First-principles data

In2Al2AsSb3 in Pmm2
functional: DFT (PBEsol)
electron band mass: 0.04 m_e

BaBi2Al2O7 in R32
functional: r2SCAN meta-GGA
electron band mass: 0.89 m_e

MgZnO2 in I-42d, +0.75% (001) biaxial strain
functional: r2SCAN-L
electron band mass: 0.30 m_e

LiCu(SO4)(OH) in P21/m
functional: r2SCAN meta-GGA
electron band mass: 18.00 m_e

ScAlO3 in R3c
functional: r2SCAN meta-GGA
remark: doubtful
electron band mass: 4.46 m_e

Na2LiCdBr5 in Cmc21
functional: r2SCAN+rVV10
electron band mass: 0.35 m_e

Rb2TiBr4F2 in I4/mmm
functional: r2SCAN+rVV10
electron band mass: 2.80 m_e

LaRhTe in F-43m
functional: r2SCAN+rVV10
electron band mass: 0.40 m_e

HgWF6 in R-3m
functional: r2SCAN meta-GGA
remark: doubtful
electron band mass: 5.25 m_e

B2 burnt lime
functional: DFT-LDA
electron band mass: 0.59 m_e
experiment: CaO (phase not stated): electron mass 0.68 m_e (700 to 800 K, polaron, Hall mobility)

Ba3Nb6Si4O26 in P-62m
functional: r2SCAN meta-GGA
electron band mass: 1.20 m_e

Rb2Ga2As2O in C2/m
functional: LAK
electron band mass: 0.30 m_e